First-principles data

strontium nickelate (10-10) surface in P63mc, 18.5 Å slab / PBEsol / surface electron affinity 3.08 eV
stannite Cu2CdSiTe4 in I-42m, Al on Si's site, in the growth that favours it most / r²SCAN+rVV10 with HSE06 band edges / formation energy with Fermi level in mid gap 0.01 eV
LiGaSe2 in I-42d / an optimally tuned hybrid (PBE-based, with a spin-orbit correction) / computed excess of the least direct gap over the band gap, by the optimally tuned hybrid 0.00 eV
C14H11NO4S in P-1 / HSE06 / computed band gap 3.32 eV
SnVLa in P4/nmm, tin-119 Mössbauer spectra / r2SCAN / isomer shift against CaSnO3 or SnO2 (Sn) 1.73 mm/s / quadrupole splitting (Sn) -0.17 mm/s / field gradient Vzz (Sn) 2.08 ×10²¹ V/m² / field gradient's asymmetry (Sn) 0.00
NiS2, sheet / PBEsol / ionization energy 5.32 eV
Han blue in P4/ncc / r²SCAN+U / site moments (Cu) 0.74 μB
InLaTe2 in R3m, uniaxial strain ∥ [11-20]: +1% / r2SCAN / computed smallest direct gap 1.769 eV